Simulation summary

r2SCAN meta-GGA predicts that K$_{3}$AuO$_{2}$ (P4$_{2}$/mnm) has an energy above the convex hull of 12 meV atom⁻¹, a cohesion energy of 3.10 eV per atom, a D$_{calc}$ of 4.30 g/cc and a ΔE$_{f}$ with SOC of -1.153 eV per atom.

r2SCAN+rVV10 predicts that CsLiPbCl$_{6}$ (P312) has an energy above the convex hull of 66 meV atom⁻¹, a cohesion energy of 3.00 eV per atom, a D$_{calc}$ of 3.20 g/cc and a ΔE$_{f}$ with SOC of -1.493 eV per atom.

r2SCAN+rVV10 predicts that C$_{8}$H$_{18}$N$_{2}$NiO$_{6}$ (P2$_{1}$) has an energy above the convex hull of 86 meV atom⁻¹, a cohesion energy of 4.42 eV per atom and a D$_{calc}$ of 1.82 g/cc.

r2SCAN+U gives MgFe$_{3}$(P$_{2}$O$_{7}$)$_{2}$ (P2$_{1}$/c) an energy above the convex hull of 48 meV atom⁻¹ and a D$_{calc}$ of 3.74 g/cc.

r2SCAN meta-GGA gives KAgF3 (Pnma) an energy above the convex hull of 0.0 meV atom⁻¹ and a D$_{calc}$ of 4.21 g/cc.

r2SCAN+rVV10 predicts that Ba$_{9}$S$_{2}$Br$_{14}$ (P$\bar{3}$) has an energy above the convex hull of 58 meV atom⁻¹, a cohesion energy of 4.36 eV per atom and a D$_{calc}$ of 4.08 g/cc.

r2SCAN+U+rVV10 predicts that Na$_{2}$MnGeBr$_{6}$ (R3) has an energy above the convex hull of 39 meV atom⁻¹ and a D$_{calc}$ of 3.91 g/cc.

r2SCAN meta-GGA gives SbO(SO$_{4}$) (P$\bar{1}$) an energy above the convex hull of 64 meV atom⁻¹, a cohesion energy of 4.11 eV per atom, a D$_{calc}$ of 4.01 g/cc and a ΔE$_{f}$ with SOC of -1.287 eV per atom.

r2SCAN+rVV10 predicts that CrSiS3 (R-3) has an energy above the convex hull of 25 meV atom⁻¹, a cohesion energy of 4.40 eV per atom and a D$_{calc}$ of 3.10 g/cc.

r2SCAN+U gives CrTiF₅ (C2/m) an energy above the convex hull of 17 meV atom⁻¹ and a D$_{calc}$ of 3.20 g/cc.

r2SCAN+rVV10 gives Ca$_{3}$PBr$_{3}$ (P2$_{1}$/m) an energy above the convex hull of 13 meV atom⁻¹, a cohesion energy of 4.13 eV per atom and a D$_{calc}$ of 3.19 g/cc.

r2SCAN+U+rVV10 predicts that WOCl$_{3}$ (tungsten oxytrichloride) (P4$_{2}$/mnm) has an energy above the convex hull of 0.0 meV atom⁻¹ and a D$_{calc}$ of 4.59 g/cc.

r2SCAN+U gives Na$_{3}$Ni$_{2}$RuO$_{6}$ (C2/m) an energy above the convex hull of 0.0 meV atom⁻¹ and a D$_{calc}$ of 5.06 g/cc.

r2SCAN+rVV10 gives Rb$_{2}$LiLuCl$_{6}$ (Fm$\bar{3}$m) an energy above the convex hull of 0.0 meV atom⁻¹, a cohesion energy of 4.04 eV per atom and a D$_{calc}$ of 3.59 g/cc.

r2SCAN+rVV10 gives CsRb$_{2}$Mg$_{2}$Cl$_{7}$ (I4/mmm) an energy above the convex hull of 5 meV atom⁻¹, a cohesion energy of 3.59 eV per atom and a D$_{calc}$ of 3.06 g/cc.

r2SCAN+rVV10 predicts that C$_{10}$H$_{12}$Cl$_{2}$N$_{2}$Si (C2/c) has an energy above the convex hull of 236 meV atom⁻¹, a cohesion energy of 4.70 eV per atom and a D$_{calc}$ of 1.50 g/cc.

r2SCAN meta-GGA predicts that SrMnS$_{2}$ (Cmcm) has an energy above the convex hull of 32 meV atom⁻¹, a cohesion energy of 4.49 eV per atom and a D$_{calc}$ of 3.68 g/cc.

r2SCAN+U gives Cs3La3PuO8 (R-3m) an energy above the convex hull of 22 meV atom⁻¹ and a D$_{calc}$ of 5.96 g/cc.

r2SCAN meta-GGA gives Ba$_{3}$PbHf$_{2}$O$_{9}$ (P$\bar{3}$m1) an energy above the convex hull of 0.0 meV atom⁻¹, a cohesion energy of 6.22 eV per atom, a D$_{calc}$ of 8.31 g/cc and a ΔE$_{f}$ with SOC of -3.057 eV per atom.

r2SCAN meta-GGA predicts that Bi$_{2}$TeO$_{6}$ (P2$_{1}$/c) has an energy above the convex hull of 27 meV atom⁻¹, a cohesion energy of 3.89 eV per atom, a D$_{calc}$ of 7.30 g/cc and a ΔE$_{f}$ with SOC of -1.128 eV per atom.

r2SCAN+rVV10 gives SrIn2Se2S2 (Cccm) an energy above the convex hull of 13 meV atom⁻¹, a cohesion energy of 3.92 eV per atom and a D$_{calc}$ of 4.69 g/cc.

r2SCAN+U gives CsMn$_{2}$P$_{6}$O$_{18}$ (P$\bar{1}$) an energy above the convex hull of 1 meV atom⁻¹ and a D$_{calc}$ of 3.02 g/cc.

r2SCAN+rVV10 predicts that C$_{8}$H$_{14}$N$_{2}$O$_{9}$ (P2$_{1}$) has an energy above the convex hull of 132 meV atom⁻¹, a cohesion energy of 4.64 eV per atom and a D$_{calc}$ of 1.75 g/cc.

r2SCAN meta-GGA predicts that Cs2RbInF6 (Fm-3m) has an energy above the convex hull of 0.0 meV atom⁻¹, a cohesion energy of 3.97 eV per atom and a D$_{calc}$ of 4.55 g/cc.